Calculated properties

Q: What does BEEF-vdW give for C22H14N2 (P21/c, monoclinic) (pressure: 2 GPa)?
A: The calculated band gap is 2.13 eV.

Task: estimate the r2SCAN result for the 99Ru Mössbauer spectrum of Zr3Ru4Sb (R-3m).
Answer: average Mössbauer isomer shift (IS) referenced to ruthenium metal -0.36 mm/s

Task: estimate the r2SCAN+U result for YCu3Ni4O12 (Im-3).
Answer: number of 4d electrons per yttrium atom in filled states 1.1, barycentre of the filled part of the Y 4d band referenced to the Fermi energy -3.58 eV, number of 3d electrons per copper atom in filled states 9.1, barycentre of the filled part of the Cu 3d band referenced to the Fermi energy -4.25 eV, number of 3d electrons per nickel atom in filled states 8.0 and barycentre of the filled part of the Ni 3d band referenced to the Fermi energy -3.80 eV

Q: What does r2SCAN give for La2Mg3Zn (R-3m)?
A: The calculated band gap is 0.00 eV.

Task: estimate the r2SCAN result for ordered Ba1.5Ca0.5Sn (Ibam, orthorhombic) (evaluated at temperature T = 300 K).
Answer: wavenumber below which vibrational modes carry 50% of the heat current 25 1/cm and wavenumber below which vibrational modes carry 90% of the heat current 94 1/cm

Task: estimate the Boltzmann equation in PET-MAD, on a structure that the potential relaxed and DFT didn't result for Pb2PtO6 (Pnnm, orthorhombic) (temperature: 300).
Answer: mean relative phonon linewidth at room temperature (BTE, machine-learning potential) 2.27 %, relative coherence contribution to the lattice thermal conductivity at room temperature (BTE, machine-learned potential) 7.41 %, four-phonon scattering fraction for heat-carrying phonons at room temperature (BTE, MLIP) 10.5 % and Λ_50 at room temperature (phonon BTE, MLIP) 15.8 nm

Q: What does HSE06, as a correction to r2SCAN+rVV10 give for the (010) surface of ordered CdTe0.75Se0.25 (Pmm2, orthorhombic)?
A: The surface ionization potential from the HSE06 hybrid functional is 5.69 eV and the HSE06 electron affinity of the most stable surface is 4.21 eV.

Q: What does r2SCAN give for Ba7Ti(BO3)6 (R-3, rhombohedral) (evaluated at temperature T = 600 K)?
A: The lattice thermal conductivity along the a axis within a single 100 nm grain is 0.75 W/m·K, the b-axis lattice thermal conductivity of a single 100 nm grain is 0.75 W/m·K and the c-axis κ_ph within one 100 nm crystallite is 0.84 W/m·K.

Task: estimate the r2SCAN+rVV10 result for amorphous (In2O3)0.235(SnO2)0.432(ZnO)0.333 (remark: a learned potential made the glass).
Answer: material density 6.53 g/cm^3

Q: What does r2SCAN + SOC give for holes in CaBiO(CO3)F (Pcca, orthorhombic) (remark: The holes are so heavy that they may hop rather than move in bands, which the calculation assumes)?
A: The thermopower at 900 K for a doping level of 1e+18 cm⁻³ is 845 uV/K, the thermopower at 900 K for a doping level of 1e+19 cm⁻³ is 646 uV/K, the thermopower at 900 K for a doping level of 1e+20 cm⁻³ is 448 uV/K and the thermopower at 900 K for a doping level of 1e+21 cm⁻³ is 246 uV/K.

Q: What does PBEsol give for AgMg2AlSe4 (I-42m) (remark: without LO-TO splitting)?
A: The highest-frequency Γ mode without LO–TO splitting is 350 1/cm.

Q: What does r2SCAN+rVV10 give for amorphous Al0.77Si0.23O0.646N0.646 (remark: a learned potential made the glass)?
A: The glass-limit thermal conductivity at room temperature from Cahill's formula is 1.5 W/m·K, the glass-limit thermal conductivity from Cahill's formula for T ≫ Θ_D is 2.2 W/m·K, the longitudinal wave velocity is 8.95 km s⁻¹ and the transverse speed of sound is 5.09 km s⁻¹.

Q: What does r2SCAN+rVV10 give for chalcopyrite ZnGeSb2 (I-42d) (at 300 K)?
A: The phonon frequency at 50% of cumulative κ_lat (grain size 100 nm) is 56 1/cm and the phonon frequency at 90% of cumulative κ_lat (grain size 100 nm) is 109 1/cm.

Q: What does HSE06 give for Fe substituting for Ga (next to 6 Ga and 6 Ti) in Ti3TaGa2N2 (P3m1) (1 in 8)?
A: The substitutional energy is 1.02 eV.

Task: estimate the r2SCAN result for Mg3ZrPd12 (P4/mmm, tetragonal).
Answer: number of 4d electrons per zirconium atom in filled states 2.8, barycentre of the filled part of the Zr 4d band referenced to the Fermi energy -3.09 eV, number of 4d electrons per palladium atom in filled states 9.4 and barycentre of the filled part of the Pd 4d band referenced to the Fermi energy -2.66 eV

Task: estimate the r2SCAN result for B2 YIn (Pm-3m, cubic).
Answer: formation energy -0.60 eV/atom

Task: estimate the r2SCAN with HSE06 band edges result for vanadium at the copper position in YCuOSe (P4/nmm, tetragonal).
Answer: E_ZPL (hole capture, initial charge 0) 1.45 eV, lattice relaxation energy for hole capture by the 0 charge state 0.56 eV, average phonon energy ⟨ħω⟩ for hole trapping at a defect of charge 0 16 meV, lower-bound estimate of the Huang–Rhys parameter S for hole trapping in charge state 0 35.7, ΔE_b (classical, nonradiative hole capture, q = 0) 0.35 eV and E_em (radiative h⁺ capture, initial charge 0) 0.89 eV

Q: What does r2SCAN + SOC give for Cu2GaSbS4 (Pmn21, orthorhombic)?
A: The spin splitting of the valence band is 0.00 meV and the conduction band spin-splitting energy is 7 meV.

Q: What does r2SCAN+rVV10 give for CsBCl4 (P42/nmc)?
A: The energy above the convex hull is 7 meV per atom, the atomization energy per atom is 3.70 eV/atom and the D_calc is 2.70 g/cm^3.

Q: What does perturbation theory (r2SCAN) give for 1T-germanium disulfide (P-3m1, trigonal)?
A: The high-frequency dielectric constant used as input to AMSET is 7.8.

Q: What does r2SCAN give for SrPb3Se4 (Cmmm, orthorhombic)?
A: The lowest ω_opt(Γ) (< 0 if imaginary) is 24.40 1/cm.

Task: estimate the r2SCAN result for YFeB2 (Pnma).
Answer: magnetization M 0.00 μ_B/atom

Q: What does r2SCAN give for Ba2SrZr2O7 (I4/mmm, tetragonal)?
A: The first-order pressure coefficient of the electronic gap is 15.6 meV/GPa, the calculated change in band gap per unit volumetric strain is -2.04 eV, the calculated volume deformation potential of the minimum direct band gap is -0.84 eV and the bulk modulus is 131 GPa.

Q: What does r2SCAN give for Y2CoIr3Ga4 (P-4m2)?
A: The B_0 is 142 GPa.

Q: What does r2SCAN+rVV10 give for Ga2TaSe5 (C2, monoclinic)?
A: The formation energy is -0.73 eV/atom.

Task: estimate the r2SCAN result for EuCu (Pnma).
Answer: B_0 38 GPa

Q: What does r2SCAN + SOC give for MgIn2VF6 (Fm-3m, cubic)?
A: The m_orb(V) for M ∥ a is -0.025 μB.

Q: What does r2SCAN+rVV10 shifted to the HSE06 gap give for Fr2SCl6 (Fm-3m, cubic)?
A: The zero-frequency electronic refractive index is 2.10, the optical dielectric constant is 4.40, the refractive index at 589 nm is 2.25, the Abbe number V_d is 8.3, the direct absorption edge (α = 1 μm⁻¹) is 3.21 eV and the calculated optical absorption onset relative to E_g is 0.18 eV.

Q: What does RPBE give for the (0001) surface of MnNb3S6 (P6322, hexagonal)?
A: The adsorption energy of intact CO2 (RPBE) is -0.20 eV.

Task: estimate the r2SCAN result for As in place of Si at the interface of MoSi2(110) on Si(001) (0.56×10¹⁴ per cm²) (remark: an idealized interface; this method failed its lab check).
Answer: ΔSBH for electrons (doped − undoped) -0.03 eV

Task: estimate the PBEsol result for Fe3Sn4 (C2/m, monoclinic) (pressure: 3 GPa).
Answer: magnetization M 0.00 μ_B/atom

Task: estimate the r2SCAN+U+rVV10 result for Cu3O2(AsF6) (C2/m).
Answer: spin polarization P of the electric current -100 %